{"formula": "PbMoF5", "sg": "C2/c", "xc": "r2SCAN+U", "total spin moment [μB/formula unit]": 0.00}
{"formula": "Tl2CdGeS4", "sg": "I-42m", "xc": "r²SCAN", "total spin moment [μB/formula unit]": 0.00}
{"formula": "PbMgNiF6", "sg": "P-31c", "xc": "r2SCAN+U", "total spin moment [μB/formula unit]": 0.00}
{"formula": "RbPdAuCl4", "sg": "P2/c", "xc": "r²SCAN", "total spin moment [μB/formula unit]": 0.00}
{"formula": "AgCu(NH3)4(SCN)3", "sg": "C2/m", "xc": "r2SCAN+rVV10", "total spin moment [μB/formula unit]": 0.00}
{"formula": "AlZr3Ge2Se3", "sg": "Pmmn", "xc": "r²SCAN", "total spin moment [μB/formula unit]": 0.00}
{"formula": "MnFe2As3", "sg": "P63/mmc", "xc": "r²SCAN", "total spin moment [μB/formula unit]": 0.00}
{"formula": "spinel MnV2O4", "xc": "r²SCAN", "remark": "the magnetic order is undecided", "total spin moment [μB/formula unit]": 3.00}
{"formula": "BaCaCrF7", "sg": "P2/c", "xc": "r2SCAN+U", "total spin moment [μB/formula unit]": 3.0}
{"formula": "Sr2CaRuO6", "sg": "Fm-3m", "xc": "r²SCAN", "total spin moment [μB/formula unit]": 2.0}
{"formula": "CoCrTeO6", "sg": "P2_12_12", "xc": "r2SCAN+U+rVV10", "total spin moment [μB/formula unit]": 0.00}
{"formula": "Hf3Te2", "sg": "I4/mmm", "xc": "r2SCAN+D4", "total spin moment [μB/formula unit]": 0.00}